Calculated properties

* α-Zn2V2O7 in C2/c: r2SCAN meta-GGA lowest optical phonon at the zone centre (negative if imaginary) 73.58 cm⁻¹, mean electronic relative permittivity 4.148, long-wavelength refractive index (mean over directions) 2.037
* hexagonal Mn2GaN in P6_3/mmc: r2SCAN meta-GGA plasma frequency 2.93 eV, rms Fermi velocity 3.16 ×10⁵ m/s, resistivity times mean free path 20.0 ×10⁻¹⁶ Ω m², lowest plasma frequency 2.43 eV, highest plasma frequency 3.14 eV, resistivity times mean free path along best axis 17.8 ×10⁻¹⁶ Ω m²
* GaIrO4 in I41md: r2SCAN meta-GGA formation energy -1.35 eV/atom
* diamond cubic silicon, Ga_{Si}-Ni_{i}: HSE06 hybrid DFT binding energy (positive if they attract) (Ga_Si(-1) + Ni_i(0) + h⁺ → Ga_Si–Ni_i(0)) 0.68 eV, binding energy (positive if they attract) (Ga_Si(-1) + Ni_i(0) → Ga_Si–Ni_i(-1)) 0.05 eV
* monoclinic BaCu2Zn2 in C2/c: r2SCAN meta-GGA states at the Fermi level per eV per atom of its element (Ba 5d) 0.86, states at the Fermi level per eV per atom of its element (Cu 3d) 0.076, states at the Fermi level per eV per atom of its element (Zn 3d) 0.008
* monoclinic KFe4(PO4)3 in P2_1/c: r²SCAN+U mean Bader basin volume (K) 20.0 Å³, mean Bader basin volume (Fe) 10.4 Å³, mean Bader basin volume (P) 2.8 Å³, mean Bader basin volume (O) 15.0 Å³
* tetragonal lutetium pyrosilicate in P4_32_12, calculated at 600 K: r2SCAN meta-GGA median free path (heat carriers) 27 nm, median speed (heat carriers) 2.8 km/s, median lifetime (heat carriers) 8.6 ps
* amorphous ZrO2 covered by crystalline NbVN2, with 2 O/nm² at the interface: r2SCAN meta-GGA (remark: a learned potential made the glass; this method failed its lab check) effective work function 4.461 eV